Simulation summary

barium thulium nickel oxide (BaTm2NiO5) (No. 71); r²SCAN+U; mean Ba on-site force constant 94 N/m; mean Tm on-site force constant 248 N/m; mean Ni on-site force constant 271 N/m; mean O on-site force constant 165 N/m
orthorhombic AsCu3S4; r2SCAN meta-GGA; mean Cu on-site force constant 70 N/m; mean As on-site force constant 218 N/m; mean S on-site force constant 139 N/m
Ca2InOsO6 (P21/c); r2SCAN meta-GGA; mean Ca on-site force constant 123 N/m; mean In on-site force constant 272 N/m; mean Os on-site force constant 622 N/m; mean O on-site force constant 193 N/m
thallium palladium oxide (TlPd3O4) (No. 225); r2SCAN meta-GGA; mean Tl on-site force constant 108 N/m; mean Pd on-site force constant 343 N/m; mean O on-site force constant 254 N/m
ZnInCrS4 (Imma); r2SCAN meta-GGA; mean Zn on-site force constant 89 N/m; mean In on-site force constant 147 N/m; mean Cr on-site force constant 174 N/m; mean S on-site force constant 140 N/m
maricite-type AgMnO4V; r²SCAN+U; mean Ag on-site force constant 62 N/m; mean Mn on-site force constant 116 N/m; mean V on-site force constant 708 N/m; mean O on-site force constant 210 N/m
YZr2F11 (Ibam); r2SCAN meta-GGA; mean Y on-site force constant 236 N/m; mean Zr on-site force constant 473 N/m; mean F on-site force constant 124 N/m
silver chromium tin sulfide (AgCrSnS4) (No. 74); r2SCAN meta-GGA; mean Ag on-site force constant 60 N/m; mean Cr on-site force constant 176 N/m; mean Sn on-site force constant 168 N/m; mean S on-site force constant 138 N/m